Calculated properties

Cu2SnCl6 in R3, rhombohedral; rVV10; cell volume V (hexagonal axes, Z = 3) 636.0 Å³
La3Nb2N6 in I4/mmm, tetragonal; DFT (r2SCAN); cell volume V (22 atoms) 334.8 Å³
BiFeO3 in R-3c; DFT (PBEsol) (remark: doubtful); cell volume V (hexagonal axes, Z = 6) 334.7 Å³
SnBi2Te4 in Fmmm, orthorhombic; GFN1-xTB (tight binding); cell volume V (Z = 4) 850.2 Å³; volume per atom 30.37 Å³
Ni2PtPd in P4/mmm; EAM (force field); cell volume V (Z = 1) 51.19 Å³
Sr3AsP2 in P-62m; r2SCAN+rVV10; cell volume V 347.8 Å³; number of atoms in the cell 12; volume per atom 28.98 Å³
YRe2SiC in Cmcm, orthorhombic; DFT (r2SCAN); cell volume V (Z = 4) 310.0 Å³; volume per atom 15.50 Å³
AuCuAsO4 in I-4; hybrid DFT (HSE06); cell volume V (Z = 2) 189.3 Å³
YTiCu3Pd3 in Pm, monoclinic; SevenNet-l3i5 (machine-learned potential); cell volume V 125.5 Å³; number of atoms in the cell 8
Zr2TiAu in P4/mmm, tetragonal; DFT (r2SCAN); cell volume V (4 atoms) 80.15 Å³
K2LiAlP2 in Ibam, orthorhombic; DFT (r2SCAN); cell volume V 551.8 Å³; number of atoms in the cell 24
Al2AsP in P-4m2, tetragonal; DFT (PBE); cell volume V 88.61 Å³; number of formula units Z 1
SrAu2Al2 in I4/mmm; TPSS; cell volume V 216.0 Å³; number of formula units Z 2
RbNiGa4As2 in R-3m, rhombohedral; DFT (r2SCAN); cell volume V (hexagonal axes) 506.9 Å³; number of atoms in the cell 24
KCuS in Cmcm, orthorhombic; PET-MAD-S 1.6 (machine-learned potential); cell volume V 258.5 Å³; number of atoms in the cell 12
RhCd2 in P4/mmm, tetragonal; DFT (r2SCAN); cell volume V (3 atoms) 62.10 Å³
Lu2AgC in R-3m, rhombohedral; MACE-MPA-0 (machine-learned potential); cell volume V (hexagonal axes, Z = 3) 234.5 Å³
Ga4Sb3P in P-43m; DFT (r2SCAN); cell volume V (8 atoms) 212.2 Å³; volume per atom 26.53 Å³
BaPbSn2O6 in P4/mmm, tetragonal; DFT (PBEsol); cell volume V 137.8 Å³; number of atoms in the cell 10; volume per atom 13.78 Å³
Mn6ZnGeN2 in P4/mmm, tetragonal; MS1 (remark: doubtful: the cell isn't fully relaxed); cell volume V (10 atoms) 120.2 Å³
O1-NiO2 in P-3m1; r2SCAN+U+rVV10; cell volume V (Z = 1) 28.89 Å³
ordered In0.2Al0.8P in R3m, rhombohedral; DFT (LDA); cell volume V (hexagonal axes, 30 atoms) 630.9 Å³; volume per atom 21.03 Å³
Ca2PbF6 in I4/mmm, tetragonal; r2SCAN+rVV10; cell volume V (Z = 2) 260.5 Å³
MgYAuCd in F-43m, cubic; PET-OMat-S (machine-learned potential); cell volume V 349.0 Å³; number of formula units Z 4